Calculated properties

crystal; space group; method; result
GeSe2; I-42d; MACE-MPA-0 (machine-learned potential); "cell volume 345.6 Å³; number of formula units Z 4; volume per atom 28.80 Å³"
hexagonal GaInBi2O6; P-6m2, no. 187; WC; "cell volume 146.9 Å³; number of formula units Z 1"
tetragonal CuSr4O5; I4/m, no. 87; MACE-MPA-0 (machine-learned potential); cell volume (Z = 2) 320.2 Å³
triclinic TiRb4O4; P-1, no. 2; DFT-r2SCAN; "cell volume (18 atoms) 385.7 Å³; volume per atom 21.43 Å³"
trigonal AlTaTiC; P-3m1, no. 164; PET-OMat-S (machine-learned potential); "cell volume 114.3 Å³; number of formula units Z 2"
orthorhombic Ni2Pt2CoFe3; Pmmm, no. 47; EAM (force field); "cell volume 93.84 Å³; number of formula units Z 1"
orthorhombic Ag3LaBa2O7; Pmmm, no. 47; PET-OMat-S (machine-learned potential); "cell volume (13 atoms) 213.8 Å³; volume per atom 16.45 Å³"
cubic MoK3F6; Ia-3, no. 206; DFT-r2SCAN; "cell volume (80 atoms) 1501 Å³; volume per atom 18.76 Å³"